First-principles data

r²SCAN+rVV10 run on CoNbTe2 (P3m1) finished: electron band mass = 1.10 m_0